Computed values

Experimentally, CdSe (P63mc) has a surface electron affinity of 4.95 eV (approximate value). We ran PBEsol on the (10-10) surface of wurtzite CdSe (P63mc) (14.9 Å film) and found that its surface electron affinity (EA) is 4.68 eV. We ran r2SCAN on Au1 K1 Na2 O2 (Pnnm) and found that its heat of formation is -1.21 eV/atom.